{"compound": "AlTaO4", "space_group": "C2/m", "method": "r2SCAN", "unsigned quadrupole coupling constant (QCC) of Ta [MHz]": 455, "highest nuclear quadrupole resonance frequency of tantalum [MHz]": 97.5}
{"compound": "Zn2BeWN4", "space_group": "Pmn21", "method": "r2SCAN", "unsigned quadrupole coupling constant (QCC) of Be [MHz]": 0.121, "highest nuclear quadrupole resonance frequency of beryllium [MHz]": 0.065, "W-site Vzz [×10²¹ V/m²]": -14.1, "asymmetry parameter η of the W EFG tensor": 0.96}
{"compound": "ordered CaCu2In0.5Ga1.5", "space_group": "P-4m2", "method": "r2SCAN", "unsigned quadrupole coupling constant (QCC) of In [MHz]": 132, "highest nuclear quadrupole resonance frequency of indium [MHz]": 21.9}
{"compound": "As2GeSe4", "space_group": "R-3m", "method": "r²SCAN+rVV10", "unsigned quadrupole coupling constant (QCC) of As [MHz]": 6.79, "highest nuclear quadrupole resonance frequency of arsenic [MHz]": 3.39}
{"compound": "La2Pd3Sb4Zn", "space_group": "P-4m2", "method": "r2SCAN", "unsigned quadrupole coupling constant (QCC) of Zn [MHz]": 6.63, "highest nuclear quadrupole resonance frequency of zinc [MHz]": 1.99}
{"compound": "BrInO8S2", "space_group": "C2/m", "method": "r2SCAN", "unsigned quadrupole coupling constant (QCC) of S [MHz]": 2.08, "highest nuclear quadrupole resonance frequency of sulfur [MHz]": 1.20, "Br-site Vzz [×10²¹ V/m²]": 159, "asymmetry parameter η of the Br EFG tensor": 0.01, "unsigned quadrupole coupling constant (QCC) of Br [MHz]": 1187, "highest nuclear quadrupole resonance frequency of bromine [MHz]": 594}
{"compound": "CrGe3Nd", "space_group": "P63/mmc", "method": "r2SCAN", "unsigned quadrupole coupling constant (QCC) of Ge [MHz]": 9.05, "highest nuclear quadrupole resonance frequency of germanium [MHz]": 1.51}
{"compound": "ordered Hf0.5Ti0.5NiCuAl", "space_group": "P-4m2", "method": "r2SCAN", "unsigned quadrupole coupling constant (QCC) of Ti [MHz]": 5.14, "highest nuclear quadrupole resonance frequency of titanium [MHz]": 1.10, "Ni-site Vzz [×10²¹ V/m²]": 0.44, "asymmetry parameter η of the Ni EFG tensor": 0.79, "unsigned quadrupole coupling constant (QCC) of Ni [MHz]": 1.71, "highest nuclear quadrupole resonance frequency of nickel [MHz]": 0.940}
{"compound": "AlIn3Sr", "space_group": "I4mm", "method": "r2SCAN", "unsigned quadrupole coupling constant (QCC) of Al [MHz]": 2.70, "highest nuclear quadrupole resonance frequency of aluminum [MHz]": 0.810}
{"compound": "CuLiO4Sb", "space_group": "Imma", "method": "r²SCAN+U", "unsigned quadrupole coupling constant (QCC) of Cu [MHz]": 80.3, "highest nuclear quadrupole resonance frequency of copper [MHz]": 40.2, "Sb-site Vzz [×10²¹ V/m²]": 10.0, "asymmetry parameter η of the Sb EFG tensor": 0.57, "unsigned quadrupole coupling constant (QCC) of Sb [MHz]": 132, "highest nuclear quadrupole resonance frequency of antimony [MHz]": 37.4}
{"compound": "AlHf2Ru4Sc", "space_group": "R-3m", "method": "r2SCAN", "unsigned quadrupole coupling constant (QCC) of Hf [MHz]": 102, "highest nuclear quadrupole resonance frequency of hafnium [MHz]": 21.8, "Al-site Vzz [×10²¹ V/m²]": -0.55, "asymmetry parameter η of the Al EFG tensor": 0.00, "unsigned quadrupole coupling constant (QCC) of Al [MHz]": 1.94, "highest nuclear quadrupole resonance frequency of aluminum [MHz]": 0.583}
{"compound": "Ga6SnSr12", "space_group": "Im-3", "method": "r2SCAN", "unsigned quadrupole coupling constant (QCC) of Ga [MHz]": 22.8, "highest nuclear quadrupole resonance frequency of gallium [MHz]": 11.6, "Sn-site Vzz [×10²¹ V/m²]": 0.00}
{"compound": "NiCoTeO6", "space_group": "P42nm", "method": "r²SCAN+U", "unsigned quadrupole coupling constant (QCC) of Co [MHz]": 132, "highest nuclear quadrupole resonance frequency of cobalt [MHz]": 28.1, "Te-site Vzz [×10²¹ V/m²]": 2.51, "asymmetry parameter η of the Te EFG tensor": 0.02}
{"compound": "ordered Ta0.5Nb0.5WB2", "space_group": "Pmm2", "method": "r2SCAN", "unsigned quadrupole coupling constant (QCC) of Nb [MHz]": 7.75, "highest nuclear quadrupole resonance frequency of niobium [MHz]": 1.19}
{"compound": "InSbS2", "space_group": "R-3m", "method": "r²SCAN+rVV10", "unsigned quadrupole coupling constant (QCC) of Sb [MHz]": 346, "highest nuclear quadrupole resonance frequency of antimony [MHz]": 104, "S-site Vzz [×10²¹ V/m²]": 4.22, "asymmetry parameter η of the S EFG tensor": 0.00, "unsigned quadrupole coupling constant (QCC) of S [MHz]": 7.07, "highest nuclear quadrupole resonance frequency of sulfur [MHz]": 3.54}
{"compound": "CrMo2O8Rb", "space_group": "P-3m1", "method": "r²SCAN+U", "unsigned quadrupole coupling constant (QCC) of Cr [MHz]": 0.880, "highest nuclear quadrupole resonance frequency of chromium [MHz]": 0.444, "Mo-site Vzz [×10²¹ V/m²]": 1.66, "asymmetry parameter η of the Mo EFG tensor": 0.03, "unsigned quadrupole coupling constant (QCC) of Mo [MHz]": 0.882, "highest nuclear quadrupole resonance frequency of molybdenum [MHz]": 0.265}
{"compound": "ordered Sr0.5Ca0.5Si", "space_group": "Pmc21", "method": "r2SCAN", "unsigned quadrupole coupling constant (QCC) of Ca [MHz]": 1.99, "highest nuclear quadrupole resonance frequency of calcium [MHz]": 0.426}
{"compound": "BHf2Pd2Rh4", "space_group": "I4/mmm", "method": "r2SCAN", "unsigned quadrupole coupling constant (QCC) of B [MHz]": 0.565, "highest nuclear quadrupole resonance frequency of boron [MHz]": 0.283}
{"compound": "LaScZn2", "space_group": "P4/mmm", "method": "r2SCAN", "unsigned quadrupole coupling constant (QCC) of Sc [MHz]": 11.6, "highest nuclear quadrupole resonance frequency of scandium [MHz]": 2.48, "Zn-site Vzz [×10²¹ V/m²]": -1.68, "asymmetry parameter η of the Zn EFG tensor": 0.00, "unsigned quadrupole coupling constant (QCC) of Zn [MHz]": 4.95, "highest nuclear quadrupole resonance frequency of zinc [MHz]": 1.49}
{"compound": "BiO6ScTa", "space_group": "P42nm", "method": "r2SCAN", "unsigned quadrupole coupling constant (QCC) of Sc [MHz]": 14.0, "highest nuclear quadrupole resonance frequency of scandium [MHz]": 2.98, "Ta-site Vzz [×10²¹ V/m²]": -13.5, "asymmetry parameter η of the Ta EFG tensor": 0.88, "unsigned quadrupole coupling constant (QCC) of Ta [MHz]": 1032, "highest nuclear quadrupole resonance frequency of tantalum [MHz]": 203}
{"compound": "GaLiO6Si2", "space_group": "P21/c", "method": "r2SCAN", "unsigned quadrupole coupling constant (QCC) of Ga [MHz]": 5.10, "highest nuclear quadrupole resonance frequency of gallium [MHz]": 2.71}
{"compound": "Co2Sc2Sn", "space_group": "C2/c", "method": "r2SCAN", "unsigned quadrupole coupling constant (QCC) of Co [MHz]": 25.9, "highest nuclear quadrupole resonance frequency of cobalt [MHz]": 5.08, "Sn-site Vzz [×10²¹ V/m²]": -10.5, "asymmetry parameter η of the Sn EFG tensor": 0.24}
{"compound": "BeCrDy3S7", "space_group": "P63", "method": "r2SCAN", "unsigned quadrupole coupling constant (QCC) of Cr [MHz]": 3.87, "highest nuclear quadrupole resonance frequency of chromium [MHz]": 1.94}
{"compound": "GeIn2S", "space_group": "I-42d", "method": "r²SCAN+rVV10", "unsigned quadrupole coupling constant (QCC) of Ge [MHz]": 3.36, "highest nuclear quadrupole resonance frequency of germanium [MHz]": 0.560, "S-site Vzz [×10²¹ V/m²]": 1.29, "asymmetry parameter η of the S EFG tensor": 0.00, "unsigned quadrupole coupling constant (QCC) of S [MHz]": 2.16, "highest nuclear quadrupole resonance frequency of sulfur [MHz]": 1.08}